Simulation summary

[r²SCAN] Ir4Zn5Ga (C2/m): intensity reflection coefficient at 450 nm = 51 %, intensity reflection coefficient at 550 nm = 57 %, intensity reflection coefficient at 633 nm = 61 %, intensity reflection coefficient at 650 nm = 61 %
[r²SCAN] Y8GeP3S4 (R-3m): Y-4d N(E_F) per eV per Y atom = 0.46, Ge-4s N(E_F) per eV per Ge atom = 0.002, Ge-4p N(E_F) per eV per Ge atom = 0.13, P-3p N(E_F) per eV per P atom = 0.073, S-3p N(E_F) per eV per S atom = 0.064
[r²SCAN] AlAgF6 (R-3): crystal density = 4.407 g/cc, average nearest-neighbor distance = 1.842 angstrom, unit-cell edge length a = 4.899 angstrom, c = 13.53 angstrom, mean distance d_avg of the 6 nearest atoms from the Al site = 1.807 angstrom
[HSE06@PBE] barium disulfide (I4/mmm): calculated minimum vertical band gap = 2.179 eV